| Compound | Symmetry | Theory | Direct absorption edge (α = 1 μm⁻¹) [eV] | Calculated absorption edge offset above E<sub>g</sub> [eV] | Direct absorption edge (α = 10 μm⁻¹) [eV] | α<sub>dir</sub>(589 nm) [per μm] | Photovoltaic efficiency limit of a 0.5 μm film from direct optical transitions [%] |
|---|---|---|---|---|---|---|---|
| Ca<sub>2</sub>FeB<sub>2</sub>O<sub>6</sub> | C2/m | r2SCAN+U shifted to the HSE06 gap | 4.83 | 1.04 | 6.03 | 0.00 | 0.0 |
| C<sub>34</sub>H<sub>28</sub>N<sub>6</sub>O<sub>2</sub> | P-1 | r2SCAN+rVV10 shifted to the HSE06 gap | 4.02 | 0.10 | 4.09 | 0.00 | 0.0 |